First-principles data

| Compound | Symmetry | Theory | Remark | Result |
|---|---|---|---|---|
| Ir₂Ru | P6₃/mmc | DFT (r2SCAN) | - | magnetic moment 0.00 μB per formula unit |
| CdHgO₂ | Pnnm | r2SCAN+rVV10 | - | total spin moment per formula unit 0.00 μB |
| WScC₂ | P6₃/mmc | DFT (r2SCAN) | - | net magnetic moment 0.00 μB/formula unit |
| MnBa₃Se₄ | I4̄3m | DFT (r2SCAN) | - | total magnetic moment per formula unit 0.00 μB |
| Fe3Ga2 | P4/mmm | DFT (r2SCAN) | - | total spin moment 0.00 μB per formula unit |
| NiO | I4/mmm | rev-vdW-DF2 | another spin order may be lower | net magnetic moment 1.49 μB/formula unit |
| isoferroplatinum (Pt₃Fe) | - | DFT (r2SCAN) | - | net moment 0.00 μB/formula unit |
| Ni₈Sb | I4/mmm | DFT (r2SCAN) | - | net magnetic moment 3.85 μB per formula unit |